Computed values

Formula  Symmetry  Theory  Remark  Total moment μ_tot [μB per formula unit]
Ta₅Fe  P4/mmm, No. 123  DFT-r2SCAN  other calculations of this phase find no net moment  0.60
Ta7B2  Cmmm  DFT-r2SCAN  -  0.00
RaMo₃O₁₀  P2₁/c, No. 14  r2SCANh  -  0.00
rock-salt plutonium bismuthide  -  DFT (LDA)  not the ground state  5.04
CeOs4P12  Im-3  DFT-r2SCAN  -  0.00
Sc₄IrIn₃  Im3̄m, No. 229  DFT-r2SCAN  -  0.00
Re₃S₃Se₂Te  P3m1, No. 156  DFT (LDA)  -  0.00
Ni₂ZnB₂  Cmmm, No. 65  r2SCAN+rVV10  -  0.00
CuHg₂InSe₄  Cm, No. 8  HSE06+D3  -  0.00
LiMnAlAs₂  P4̄m2, No. 115  DFT-r2SCAN  -  0.00
LiZn₂BS₄  I4̄, No. 82  DFT-HSE06  -  0.00
ZnSc2Se4  P63mc  DFT-r2SCAN  -  0.00